compound; symmetry; method; result
NpRbS2; P63/mmc, #194; r2SCAN+rVV10; "electron density of states mass 0.75 m_e; effective density of conduction states at 300 K 1.6e+19 per cm³; distance to the next conduction band of its spin 0.23 eV; distance to the conduction bottom of the other spin 0.49 eV; hole mass 1.1 m_e; hole density of states mass 2.1 m_e"
C2Cs3NaO6; P-3m1, #164; r²SCAN; "electron density of states mass 0.56 m_e; effective density of conduction states at 300 K 1.1e+19 per cm³; distance to the next conduction band 1.15 eV; hole mass 10 m_e; hole density of states mass 9.5 m_e; effective density of valence states at 300 K 7.3e+20 per cm³"
K3Mn(CO3)(PO4); P21/m; r2SCAN+U; "electron density of states mass 0.56 m_e; effective density of conduction states at 300 K 1e+19 per cm³; distance to the next conduction band of its spin 1.00 eV; hole density of states mass 24 m_e; effective density of valence states at 300 K 3e+21 per cm³; distance to the next valence band of its spin 0.01 eV"
As6Ca5Ga2; Pbam, #55; r²SCAN; "electron density of states mass 0.63 m_e; effective density of conduction states at 300 K 1.3e+19 per cm³; distance to the next conduction band 0.00 eV; hole mass 0.50 m_e; hole density of states mass 1.7 m_e; effective density of valence states at 300 K 5.8e+19 per cm³"
double half-Heusler FeNiSb2Ti2; I-42d, #122; r²SCAN; "electron density of states mass 1.9 m_e; effective density of conduction states at 300 K 6.7e+19 per cm³; distance to the next conduction band 0.00 eV; hole mass 2.1 m_e; hole density of states mass 6.8 m_e; effective density of valence states at 300 K 4.4e+20 per cm³"
Na2ReF7; C2/c; r²SCAN; "electron density of states mass 30 m_e; effective density of conduction states at 300 K 4.2e+21 per cm³; distance to the next conduction band of its spin 0.02 eV; hole mass 37 m_e; hole density of states mass 23 m_e; effective density of valence states at 300 K 2.7e+21 per cm³"
Cl6CoRbSb; P312, #149; r2SCAN+U+rVV10; "electron density of states mass 12 m_e; effective density of conduction states at 300 K 1.1e+21 per cm³; distance to the next conduction band of its spin 0.59 eV; distance to the conduction bottom of the other spin 0.99 eV; hole mass 12 m_e; hole density of states mass 10 m_e"
F6InRh; R-3, #148; r²SCAN; "electron density of states mass 4.9 m_e; effective density of conduction states at 300 K 2.7e+20 per cm³; distance to the next conduction band 0.56 eV; hole mass 12 m_e; hole density of states mass 19 m_e; effective density of valence states at 300 K 2e+21 per cm³"
KCaTiCl6; C2/c; r2SCAN+U+rVV10; "electron density of states mass 9.6 m_e; effective density of conduction states at 300 K 7.4e+20 per cm³; distance to the next conduction band of its spin 0.00 eV; distance to the conduction bottom of the other spin 0.64 eV; hole mass 17 m_e; hole density of states mass 6.5 m_e"
Cl8Co2CsSc; C2/m, #12; r2SCAN+U+rVV10; "electron density of states mass 12 m_e; effective density of conduction states at 300 K 1e+21 per cm³; distance to the next conduction band of its spin 0.05 eV; hole mass 9.9 m_e; hole density of states mass 12 m_e; effective density of valence states at 300 K 1e+21 per cm³"
Ag3InSe4Ti; P-43m, #215; r2SCAN+rVV10; "electron density of states mass 2.6 m_e; effective density of conduction states at 300 K 1e+20 per cm³; distance to the next conduction band 0.37 eV; hole mass 0.75 m_e; hole density of states mass 1.9 m_e; effective density of valence states at 300 K 6.8e+19 per cm³"
CeAgCl6; C2/m; r2SCAN+rVV10; "electron density of states mass 7.1 m_e; effective density of conduction states at 300 K 4.7e+20 per cm³; distance to the next conduction band of its spin 0.55 eV; hole mass 3.9 m_e; hole density of states mass 4.4 m_e; effective density of valence states at 300 K 2.3e+20 per cm³"
zinc-blende BN; -; r²SCAN; "electron density of states mass 0.88 m_e; effective density of conduction states at 300 K 2.1e+19 per cm³; distance to the next conduction band 4.83 eV; hole mass 0.62 m_e; hole density of states mass 2.2 m_e; effective density of valence states at 300 K 8e+19 per cm³"
C20H14Br2; P21/c; r2SCAN+rVV10; "electron density of states mass 11 m_e; effective density of conduction states at 300 K 8.9e+20 per cm³; distance to the next conduction band 0.00 eV; hole mass 2.9 m_e; hole density of states mass 4.6 m_e; effective density of valence states at 300 K 2.5e+20 per cm³"
K4O12Pu3Rb; Im-3m, #229; r²SCAN; "electron density of states mass 1.2 m_e; effective density of conduction states at 300 K 3.4e+19 per cm³; distance to the next conduction band of its spin 0.45 eV; distance to the conduction bottom of the other spin 0.44 eV; hole mass 5.0 m_e; hole density of states mass 4.0 m_e"
CsIO4; Pnma, #62; r²SCAN; "electron density of states mass 0.78 m_e; effective density of conduction states at 300 K 1.7e+19 per cm³; distance to the next conduction band 0.23 eV; hole mass 14 m_e; hole density of states mass 16 m_e; effective density of valence states at 300 K 1.6e+21 per cm³"